{"compound": "Sc3Si6N11", "space_group": "P4bm, no. 100", "method": "PET-OMAD-S (machine-learned potential)", "cell volume V [Å³]": 453.1, "number of formula units Z": 2}
{"compound": "TiYH6", "space_group": "Fm-3m, no. 225", "method": "DFT (r2SCAN)", "volume of the unit cell [Å³]": 474.9, "number of formula units Z": 4}
{"compound": "BiNi2GaO6", "space_group": "R3", "method": "hybrid DFT (HSE06)", "unit cell volume (hexagonal axes, Z = 3) [Å³]": 318.9, "volume per atom [Å³]": 10.63}
{"compound": "Co2ScB4", "space_group": "Immm, no. 71", "method": "DFT (r2SCAN)", "unit-cell volume (14 atoms) [Å³]": 121.1}